Calculated properties

compound & space group & case & theory & remark & result \\
\hline
Mg2AsN3 & Cmc2_1, orthorhombic & 600 K & r2SCAN & - & cubic force at classical thermal amplitudes (% of harmonic) 20; four-phonon scattering as a percentage of all scattering of heat-carrying phonons 5; Wigner coherence term as a percentage of total κ_L 3 \\
(0 0 1) tetragonal BaNi2As2 surface & I4/mmm, tetragonal & a half-occupied layer of Ba termination above As & r2SCAN & - & surface energy 0.7 J/m² \\
Ba2(CO3)F2 & Pbcn, orthorhombic & 300 K & r2SCAN & - & LTC along the b-axis 1.5 W/(m·K); phonon thermal conductivity parallel to c 1.3 W/(m·K) \\
K2Zn(H2P2O7)2·2H2O & P-1, triclinic & point defect Vac_K & r2SCAN with HSE06 band edges & further charges may be stable & photoluminescence linewidth at room temperature for recombination of a conduction-band electron with the defect in charge state 0 1.03 eV \\
Pd12PtAu3 & P4/mmm & - & r2SCAN & - & DOS at E_F with SOC 1.22 per eV per atom \\
MoPd4Pt5 & P4/mmm, tetragonal & - & r2SCAN & - & g(E_F) 1.34 per eV per atom \\
In3CrF6 & R-3, rhombohedral & - & r2SCAN+U and HSE06 & - & position of the strongest infrared absorption band 459 cm-1; intensity of the strongest infrared line 1265 km/mol; total integrated IR intensity 3986 km/mol; maximum polar LO phonon wavenumber 523 cm-1 \\
HgNp2I6 & P-31m, trigonal & - & r2SCAN+rVV10 & - & Bader volume averaged over Hg sites 42.4 Å³; Bader volume averaged over Np sites 23.7 Å³; Bader volume averaged over I sites 53.5 Å³ \\
Rb2LaBiTe4 & P2/m, monoclinic & - & r2SCAN with spin–orbit coupling & - & spin splitting ΔE_VB 0.00 meV; linear spin-splitting coefficient for holes 0.00 eV Å; conduction-band spin splitting 0.00 meV; spin-splitting parameter α of the conduction band 0.00 eV Å \\
ZrNb3Cr2Mn6 & Cm, monoclinic & double counting: fixed, bands: r2scan, kelvin: 600 & r2SCAN+DMFT at 600 K with a fixed double counting, paramagnetic & - & gap in the paramagnetic DMFT spectral function 0.0 eV; largest PM-state long-lived site magnetic moment along one axis calculated with DMFT 0.90 Bohr magnetons; largest equal-time local moment ⟨m_z²⟩^(1/2) from dynamical mean-field theory (DMFT) 2.27 Bohr magnetons \\
YbCoGaO4 & R3m, rhombohedral & - & HSE06 & - & calculated band gap 3.1 eV \\
Ti10Sn6B & P-31m, trigonal & - & r2SCAN & - & slope of ln(magnetic moment) vs. ln(volume) 9.58; inverse volume compressibility 116 GPa \\
Cu2HgO4 & I4_1/amd, tetragonal & - & r2SCAN & - & K/G 4.08; v_l 3.43 km/s; v_t 1.47 km/s; average sound velocity 1.67 km/s; Debye temperature θ_D 214 K; amorphous limit of the lattice thermal conductivity 0.66 W/(m·K) \\
La3AlVSe7 & P63 & - & r2SCAN+rVV10 & - & calculated E_g^dir 1.59 eV \\
Sc2TiZnC & P4/mmm, tetragonal & - & r2SCAN & metallic, and in good metals electrons carry most of the heat & K/G 1.26; v_l 7.47 km/s; v_t 4.64 km/s; average sound velocity 5.11 km/s; Debye temperature θ_D 595 K; amorphous limit of the lattice thermal conductivity 1.4 W/(m·K) \\
YScAgGa & F-43m, cubic & - & r2SCAN & - & ω_p 3.22 eV; rms band velocity at the Fermi level 3.84 ×10⁵ m/s; ρ_0λ product 18.8 ×10⁻¹⁶ Ω m² \\